According to r2SCAN meta-GGA, AlLi2K3F9 (P-3m1) has a unit-cell volume of 180.6 Å³ and a number of atoms in the cell of 15.
According to r2SCAN meta-GGA, CuMnTe2 (I-42d) has a unit-cell volume (Z = 4) of 444.2 Å³ and a volume per atom of 27.76 Å³.